First-principles data

## beta-Si3N4 (P63/m), interstitial O
hybrid DFT (HSE06) results
remark: the host may rearrange around O_i(-2)
defect magnetic moment μ in the q = -2 state: 0 μ_B

## ZB indium monophosphide, Be–vacancy defect pair (BeIn–VIn)
hybrid DFT (HSE06) results
remark: Be_In–v_In can rearrange into a lower defect
defect magnetic moment μ in the q = -3 state: 1 μ_B

## monoclinic hafnium(IV) oxide (P2₁/c), W–vacancy defect pair (WHf–VHf)
hybrid DFT (HSE06) results
remark: the host may rearrange around W_Hf–v_Hf(+1); W_Hf–v_Hf can rearrange into a lower defect
defect magnetic moment μ in the q = +1 state: 1 μ_B

## HfSiO₄ (hafnium(IV) silicate) (I4₁/amd), N–Ti defect pair (NO–TiHf)
hybrid DFT (HSE06) results
remark: N_O–Ti_Hf(+5) may not be converged; the host may rearrange around N_O–Ti_Hf(+5)
defect magnetic moment μ in the q = +5 state: 0 μ_B

## cubic yttrium sesquioxide (Ia3̄), N–vacancy defect pair (NO–VO)
hybrid DFT (HSE06) results
defect magnetic moment μ in the q = +4 state: 1 μ_B
defect magnetic moment μ in the q = +2 state: 1 μ_B
defect magnetic moment μ in the q = +1 state: 0 μ_B
defect magnetic moment μ in the q = 0 state: 1 μ_B
defect magnetic moment μ in the q = -1 state: 0 μ_B
defect magnetic moment μ in the q = -2 state: 1 μ_B

## 2H-moly disulfide (P6₃/mmc), C–H defect pair (C(S)–Hᵢ)
hybrid DFT (HSE06) results
defect magnetic moment μ in the q = -1 state: 0 μ_B

## bixbyite diindium trioxide, C–Zr defect pair (CO–ZrIn)
hybrid DFT (HSE06) results
remark: C_O–Zr_In(+2) has rearranged away from the named sites
defect magnetic moment μ in the q = +2 state: 1 μ_B

## alpha-aluminum(III) oxide (R3̄c), La–vacancy defect pair (LaAl–VAl)
hybrid DFT (HSE06) results
remark: La_Al–v_Al(+2) can rearrange into a lower defect; the host may rearrange around La_Al–v_Al(+2); La_Al–v_Al can rearrange into a lower defect
defect magnetic moment μ in the q = +2 state: 1 μ_B

## zinc-blende ZnS (F-43m), vacancy of S next to a vacancy of Zn
hybrid DFT (HSE06) results
remark: the host may rearrange around v_S–v_Zn(+2)
defect magnetic moment μ in the q = +2 state: 0 μ_B

## HfZrO₄ (hafnium zirconate) (Pc), W–vacancy defect pair (WHf–VO), an ordered alloy
hybrid DFT (HSE06) results
remark: some electrons of W_Hf–v_O(-3) may be the host's own
defect magnetic moment μ in the q = -3 state: 1 μ_B

## m-zirconium(IV) oxide, C–Ti defect pair (CO–TiZr)
hybrid DFT (HSE06) results
remark: some electrons of C_O–Ti_Zr(-3) may be the host's own
defect magnetic moment μ in the q = -3 state: 1 μ_B

## β-gallium sesquioxide (C2/m), Be–Cl defect pair (BeGa–ClO)
hybrid DFT (HSE06) results
defect magnetic moment μ in the q = +1 state: 1 μ_B
defect magnetic moment μ in the q = 0 state: 0 μ_B